First-principles data

Task: estimate the revTPSS result for Ti<sub>3</sub>C<sub>2</sub>P (P6<sub>3</sub>/mmc).
Answer: volume of the conventional unit cell 139.9 Å³, number of atoms in the cell 12 and volume per atom 11.66 Å³

Task: estimate the PBEsol result for NiWTi<sub>2</sub> (P4/mmm).
Answer: unit cell volume 57.53 Å³ and number of formula units Z 1

Task: estimate the r²SCAN+D3(BJ) result for HfLi<sub>2</sub>I<sub>6</sub> (R-3).
Answer: cell volume V (hexagonal axes) 919.1 Å³ and number of formula units Z 3

Q: What does PET-OMAD-S (machine-learned potential) give for AuPt<sub>3</sub> (Cmmm)?
A: The unit-cell volume (8 atoms) is 123.6 Å³.